DFT results

Crystal, Space group, System, Method, Remark, Result
tetragonal CdZnTe2(100) [zincblende (110)] with a TiSi2(111) (Fddd) overlayer, -, -, r2SCAN+rVV10, -, shortest distance across 2.56 Å; interface dipole -0.0292 eV
rhombohedral ScIn(BO3)2, "R-3, #148", holes, HSE06+SOC, -, highest power factor over relaxation time (300 K) 21 ×10¹⁰ W/(m K² s); highest power factor over relaxation time (600 K) 46 ×10¹⁰ W/(m K² s); highest power factor over relaxation time (900 K) 58 ×10¹⁰ W/(m K² s)
trigonal Pt2CdGa2, "P-3m1, #164", -, r2SCAN, without LO-TO splitting, top optical phonon 217 cm⁻¹
Zr2TiWSi4, Pm, -, rev-vdW-DF2, -, density of states within about 0.2 eV of the Fermi level 0.548 states/eV per atom
InSe(0001) (P-6m2) with a trigonal SrZn2P2(0001) overlayer, -, -, r2SCAN+rVV10, -, work of separation 0.461 J/m²; shortest distance across 2.73 Å; interface dipole 0.450 eV
tetragonal La2MgGa7, "P-4m2, #115", -, r2SCAN, -, "electrons per atom (filled shells, Ga 4p) 2.2; band centre from the Fermi level (filled shells, Ga 4p) -3.56 eV"
cubic BaAg4F12, "Im-3m, #229", -, r2SCAN, -, "electrons per atom (filled shells, Ag 4d) 9.1; band centre from the Fermi level (filled shells, Ag 4d) -3.23 eV; electrons per atom (filled shells, Ba 5p) 6.0; band centre from the Fermi level (filled shells, Ba 5p) -10.26 eV; electrons per atom (filled shells, F 2p) 5.6; band centre from the Fermi level (filled shells, F 2p) -3.36 eV"
monoclinic MnPd6Ga2, "C2/m, #12", -, r2SCAN, "metallic, and in good metals electrons carry most of the heat", bulk over shear modulus 4.72; longitudinal sound speed 4.48 km/s; transverse sound speed 1.82 km/s; mean sound speed 2.06 km/s; Debye temperature 251 K; minimum lattice thermal conductivity 0.75 W/(m K)
orthorhombic SrAuP, "Immm, #71", "S substitutional on P, site fraction 1/8", r2SCAN, -, lattice constant a 4.333 Å; lattice constant b 7.795 Å; lattice constant c 8.395 Å; mean distance from the doped site to its 3 nearest neighbours 2.685 Å; change in volume per atom 1.935 %
Ca5Ag4, P21/c, -, r2SCAN, -, nearest neighbours (Ag–Ag) 2.81 Å; nearest neighbours (Ca–Ag) 3.01 Å
HgMoO4, C2/c, -, "an optimally tuned hybrid (PBE-based, with a spin-orbit correction)", -, "calculated excess of the least direct gap over the band gap, by the optimally tuned hybrid 0.27 eV"
tetragonal Zr4Ru5Sn, "P4/mmm, #123", -, r2SCAN, -, mean Bader basin volume (Zr) 12.9 Å³; mean Bader basin volume (Ru) 20.7 Å³; mean Bader basin volume (Sn) 16.3 Å³
Sn2GeSi7, R3m, -, PBEsol, without LO-TO splitting, top optical phonon 475 cm⁻¹
hexagonal Ni5Ir, "P-62m, #189", -, r2SCAN, -, elastic constant (C11) 398 GPa; elastic constant (C12) 184 GPa; elastic constant (C13) 148 GPa; elastic constant (C33) 412 GPa; elastic constant (C44) 66.1 GPa
orthorhombic Cu2HgSiSe2S2, "Fmm2, #42", S vacancy, HSE06, -, transition level above valence band (+2/0) 0.31 eV; transition level below conduction band (+2/0) 1.01 eV; transition level above valence band (0/-1) 1.28 eV; transition level below conduction band (0/-1) 0.03 eV
monoclinic PtSnBi3, "C2/m, #12", -, r2SCAN+rVV10, -, "electrons per atom (filled shells, Bi 6s) 1.9; band centre from the Fermi level (filled shells, Bi 6s) -10.90 eV; electrons per atom (filled shells, Bi 6p) 3.1; band centre from the Fermi level (filled shells, Bi 6p) -2.93 eV"
GaAs, -, Be substitutional on Ga neighboring an O substitutional on As, HSE06, the host may rearrange around Be_Ga–O_As(-2), net spin moment (charge -2) 0 μB
"rhombohedral Ba2PCl(10-14) with a tetragonal TiH2(112) overlayer, lattice match 2", -, -, r2SCAN+rVV10, this method failed a lab check: work of separation, work of separation 1.45 J/m²
tetragonal Sr2Pd4AuAs3, "P-4m2, #115", -, r2SCAN, -, density 8.37 g/cm³
tetragonal V8Mo, "I4/mmm, #139", -, r2SCAN, -, resistivity times mean free path along worst axis 11.0 ×10⁻¹⁶ Ω m²
orthorhombic Al5O3N3, "Pmm2, #25", -, r2SCAN, signs depend on the cell's orientation, piezoelectric stress coefficient (e15) 0.29 C/m²; piezoelectric stress coefficient (e24) -0.59 C/m²; piezoelectric stress coefficient (e31) 0.50 C/m²; piezoelectric stress coefficient (e32) -0.56 C/m²; piezoelectric stress coefficient (e33) -0.09 C/m²
cubic LuRhPo, "F-43m, #216", -, r2SCAN, -, plasma frequency 1.02 eV; rms Fermi velocity 4.49 ×10⁵ m/s; resistivity times mean free path 225 ×10⁻¹⁶ Ω m²
tetragonal Zn2SnSe4, "I-4, #82", "Sb substitutional on Sn, Δμ at the growth limit of lowest defect ΔHf", r2SCAN+rVV10 with HSE06 band edges, -, formation energy with Fermi level in mid gap 0.75 eV
tetragonal Rb2US2Br2, "I4/mmm, #139", -, r2SCAN+rVV10, -, distance to the next valence band of its spin 0.12 eV
monoclinic CaIr2O5, "Pm, #6", -, r2SCAN, -, density 9.29 g/cm³; energy above competing phases 78 meV/atom; cohesive energy 5.28 eV/atom; states at Fermi level 0.28 per eV per atom
trigonal PdPt3Cu2, "P-3m1, #164", -, r2SCAN, -, permittivity at 633 nm (ε1) -15; permittivity at 633 nm (ε2) 19
rhombohedral Sc3ZrIr4, "R-3m, #166", -, r2SCAN, -, absorption of a small sphere in water (400 to 700 nm) 19 μm²/μm³; absorption of a small sphere in water (700 to 1350 nm) 5.4 μm²/μm³
triclinic TiBr2Cl, "P1, #1", -, r2SCAN+D3(BJ), -, energy of formation -1.7 eV per atom
monoclinic Cs2Bi2PaTe6, "C2/m, #12", -, r2SCAN+rVV10, -, quadrupole coupling size (Bi) 65.0 MHz; highest NQR line (Bi) 10.7 MHz
AgCrF4, P21/c, "(100) surface, ending in half a plane of Ag over F, from the bulk band edges", r2SCAN+U, -, surface electron affinity 3.3 eV
trigonal Ba2SrS3, "P-3m1, #164", -, r2SCAN+rVV10, -, energy above hull 12 meV/atom; cohesive energy 5.05 eV/atom; density 4.12 g/cm³
tetragonal BaMgO2, "P4/nmm, #129", Mn substitutional on Mg, r2SCAN with HSE06 band edges, -, emission width at 300 K (electron capture at charge +2) 0.78 eV